crystal, symmetry, system, method, result
rhombohedral Au3InGa7, "R-3c, #167", -, r²SCAN, spectral width of the hyperbolic regime 0.00 eV; avg. Im ε_inter for λ from 800 to 2500 nm 73
tetragonal SnVO4, "I41md, #109", temperature: 300, Boltzmann equation in the hybrid HSE06, "avg. phonon linewidth/frequency (300 K, BTE, HSE06) 15.38 %"
Ba2LaUS6, P21/c, -, r²SCAN+rVV10, net magnetic moment μ 0.0 μB/atom
orthorhombic Ca2Ni, "Cmcm, #63", -, r²SCAN, atomic volume 28 Å3/atom
tetragonal Co2Zr3B2N3, "I4/mmm, #139", -, r²SCAN, L* value 70; a* 1; b* coordinate in CIELAB colour space -3; C*ab 3
orthorhombic GeO, "P212121, #19", -, r²SCANh, net magnetic moment μ 0.0 μB/atom
monoclinic Na2Ag2ThTe4, "C2/m, #12", -, HSE, calculated Eg^dir 1.05 eV; calculated band gap including spin-orbit coupling 0.97 eV; calculated spin-orbit-corrected direct band-gap energy 0.97 eV
cubic TmZr3, "Pm-3m, #221", -, r²SCAN, atomic volume 25 Å3/atom